Computed values

- K6I3Br2Cl (C2/m): r2SCAN+rVV10 formation energy -1.88 eV/atom
- Ba2Mg(OH)6 (P2_1/c): r2SCAN meta-GGA formation energy -1.93 eV/atom